r²SCAN+U predicts that CaMoB₂O₆ in C2/c has an energy above hull of 67 meV/atom and a density of 3.80 g/cm³. r²SCAN+U+rVV10 predicts that KAlVBr6 in P-31c has an energy above hull of 69 meV/atom and a density of 3.64 g/cm³. r²SCAN+U gives Cu₂Mn₃TiP₆O₂₄ in P1 an energy above hull of 48 meV/atom and a density of 3.53 g/cm³. r²SCAN+U predicts that NiAl2O4 in Cm has an energy above hull of 33 meV/atom and a density of 4.49 g/cm³. In experiments on NiAl2O4 (spinel, Fd-3m), the density is 4.52 g/cm³ (X-ray density). r²SCAN+rVV10 predicts that UBaTlSe₄ in I4mm has an energy above hull of 85 meV/atom, a cohesive energy of 4.46 eV/atom, a density of 6.30 g/cm³ and a formation energy with spin-orbit coupling of -1.396 eV/atom. r²SCAN+rVV10 predicts that HgNa₂K₂Sb₂ in R3̄m has an energy above hull of 66 meV/atom, a cohesive energy of 1.95 eV/atom, a density of 3.46 g/cm³ and a formation energy with spin-orbit coupling of -0.473 eV/atom. r²SCAN+U predicts that CaNi₂As₂O₈ in R3̄ has an energy above hull of 61 meV/atom and a density of 4.83 g/cm³. r²SCAN+rVV10 gives erniggliite (SnTl₂As₂S₆) an energy above hull of 0.0 meV/atom, a cohesive energy of 3.37 eV/atom, a density of 5.22 g/cm³ and a formation energy with spin-orbit coupling of -0.366 eV/atom. In experiments on it, the density is 5.24 g/cm³ (erniggliite, X-ray density). r2SCAN predicts that IrCdSr₂O₆ in C2/m has an energy above hull of 10 meV/atom, a cohesive energy of 4.81 eV/atom, a density of 7.05 g/cm³ and a formation energy with spin-orbit coupling of -1.931 eV/atom. r²SCAN+rVV10 predicts that TaNSe in R3̄m has an energy above hull of 0.0 meV/atom, a cohesive energy of 6.44 eV/atom, a density of 9.18 g/cm³ and a formation energy with spin-orbit coupling of -1.159 eV/atom. r2SCAN gives HfCu₂Se₃ in C2/m an energy above hull of 0.0 meV/atom, a cohesive energy of 4.48 eV/atom, a density of 7.18 g/cm³ and a formation energy with spin-orbit coupling of -0.855 eV/atom. r²SCAN+rVV10 predicts that C₆H₄BO₂Cl in C2/c has an energy above hull of 235 meV/atom, a cohesive energy of 5.41 eV/atom and a density of 1.67 g/cm³. r²SCAN+rVV10 gives C₁₂H₁₄N₂O₃ in P1̄ an energy above hull of 289 meV/atom, a cohesive energy of 4.76 eV/atom and a density of 1.49 g/cm³. r2SCAN gives beta-lithium stannate an energy above hull of 0.0 meV/atom, a cohesive energy of 4.55 eV/atom, a density of 5.03 g/cm³ and a formation energy with spin-orbit coupling of -2.053 eV/atom. Experiment gives it a density of 4.98 g/cm³ (β, single crystal, X-ray density, X-ray diffraction). r2SCAN gives ZrWMoO8 in R3 an energy above hull of 20 meV/atom, a cohesive energy of 6.42 eV/atom, a density of 5.01 g/cm³ and a formation energy with spin-orbit coupling of -2.594 eV/atom. r2SCAN predicts that VAgTeO₅ in P2₁/c has an energy above hull of 0.0 meV/atom, a cohesive energy of 4.56 eV/atom, a density of 5.47 g/cm³ and a formation energy with spin-orbit coupling of -1.549 eV/atom. r²SCAN+U predicts that cubic Cu₃B₇O₁₃Br has an energy above hull of 0.0 meV/atom and a density of 4.31 g/cm³. r2SCAN gives Sr₆Ge₂N in P2₁/c an energy above hull of 0.0 meV/atom, a cohesive energy of 3.25 eV/atom and a density of 3.91 g/cm³. r2SCAN predicts that ZnPtRhNi in F4̄3m has an energy above hull of 50 meV/atom, a cohesive energy of 4.59 eV/atom, a density of 13.23 g/cm³ and a formation energy with spin-orbit coupling of -0.267 eV/atom. r2SCAN gives K₂ClF₆H in P1̄ an energy above hull of 25 meV/atom, a cohesive energy of 2.93 eV/atom and a density of 2.52 g/cm³. r²SCAN+U+rVV10 gives Tutton salt (NH₄)₂Ni(SO₄)₂·6H₂O an energy above hull of 0.0 meV/atom and a density of 2.01 g/cm³. Experimentally, it has a density of 1.92 g/cm³ (nickelboussingaultite). r²SCAN+rVV10 gives AlSb2Se2Cl4 in P-1 an energy above hull of 0.0 meV/atom, a cohesive energy of 3.32 eV/atom, a density of 3.63 g/cm³ and a formation energy with spin-orbit coupling of -1.095 eV/atom. r²SCAN+U gives V₄Mn₂MgO₁₂ in C2 an energy above hull of 87 meV/atom and a density of 3.53 g/cm³. r²SCAN+rVV10 gives C₁₄H₂₆CdN₂O₁₂ in P1̄ an energy above hull of 116 meV/atom, a cohesive energy of 4.50 eV/atom and a density of 1.79 g/cm³.